At the r2SCAN meta-GGA level, ZnCu$_{2}$Sr$_{2}$ [No. 71] shows a superconducting energy gap of 0.025 meV, a London penetration length of 57 nm, a coherence length of 3500 nm, an electronic heat capacity coefficient renormalised by electron-phonon coupling of 8.2 mJ/(K² mol of formula units), a sum of the spin-up and spin-down DOS at the Fermi energy of 0.49 per eV per atom and an unscreened plasma frequency of 4.1 eV.

According to r2SCAN meta-GGA, Heusler InHfAu$_{2}$ has a superconducting energy gap of 0.055 meV, a London penetration length of 42 nm, a coherence length of 2400 nm, an electronic heat capacity coefficient renormalised by electron-phonon coupling of 3.7 mJ/(K² mol of formula units), a sum of the spin-up and spin-down DOS at the Fermi energy of 0.27 per eV per atom and an unscreened plasma frequency of 5.7 eV.

At the r2SCAN meta-GGA level, hafnium dodecaboride [No. 225] shows a superconducting energy gap of 1.0 meV, a relative spread of the superconducting gap of 15 %, a London penetration length of 41 nm, a coherence length of 120 nm, an electronic heat capacity coefficient renormalised by electron-phonon coupling of 5.6 mJ/(K² mol of formula units) and a sum of the spin-up and spin-down DOS at the Fermi energy of 0.09 per eV per atom.

At the r2SCAN meta-GGA level, ZrMoSi [Pnma] shows a superconducting energy gap of 0.026 meV, a London penetration length of 77 nm, a coherence length of 2100 nm, an electronic heat capacity coefficient renormalised by electron-phonon coupling of 4.3 mJ/(K² mol of formula units), a sum of the spin-up and spin-down DOS at the Fermi energy of 0.44 per eV per atom and an unscreened plasma frequency of 3.0 eV.

According to r2SCAN meta-GGA, Ni$_{4}$Ca$_{3}$Si$_{4}$ [No. 217] has a superconducting energy gap of 0.030 meV, a London penetration length of 72 nm, a coherence length of 1600 nm, an electronic heat capacity coefficient renormalised by electron-phonon coupling of 23 mJ/(K² mol of formula units), a sum of the spin-up and spin-down DOS at the Fermi energy of 0.64 per eV per atom and an unscreened plasma frequency of 3.2 eV.

According to PBEsol with spin–orbit coupling, delta-AuSn [P63/mmc] has a superconducting energy gap of 0.073 meV, a London penetration length of 34 nm, a coherence length of 2200 nm, an electronic heat capacity coefficient renormalised by electron-phonon coupling of 2.4 mJ/(K² mol of formula units), a sum of the spin-up and spin-down DOS at the Fermi energy of 0.34 per eV per atom and an unscreened plasma frequency of 7.0 eV.

According to r2SCAN meta-GGA, SrNiGe3 [I4mm] has a superconducting energy gap of 0.060 meV, a London penetration length of 49 nm, a coherence length of 1700 nm, an electronic heat capacity coefficient renormalised by electron-phonon coupling of 5.7 mJ/(K² mol of formula units), a sum of the spin-up and spin-down DOS at the Fermi energy of 0.34 per eV per atom and an unscreened plasma frequency of 4.8 eV.

At the r2SCAN meta-GGA level, D019 Ir$_{3}$Mo shows a superconducting energy gap of 0.056 meV, a London penetration length of 42 nm, a coherence length of 1500 nm, an electronic heat capacity coefficient renormalised by electron-phonon coupling of 7.6 mJ/(K² mol of formula units), a sum of the spin-up and spin-down DOS at the Fermi energy of 0.57 per eV per atom and an unscreened plasma frequency of 5.6 eV.

According to r2SCAN meta-GGA, LuNiSi2 [Cmcm] has a superconducting energy gap of 0.039 meV, a London penetration length of 47 nm, a coherence length of 2600 nm, an electronic heat capacity coefficient renormalised by electron-phonon coupling of 4.1 mJ/(K² mol of formula units), a sum of the spin-up and spin-down DOS at the Fermi energy of 0.32 per eV per atom and an unscreened plasma frequency of 4.9 eV.

According to r2SCAN meta-GGA, In$_{3}$S$_{4}$ [No. 227] has a superconducting energy gap of 2.3 meV, a relative spread of the superconducting gap of 40 %, a London penetration length of 87 nm, a coherence length of 22 nm, an electronic heat capacity coefficient renormalised by electron-phonon coupling of 13 mJ/(K² mol of formula units) and a sum of the spin-up and spin-down DOS at the Fermi energy of 0.32 per eV per atom.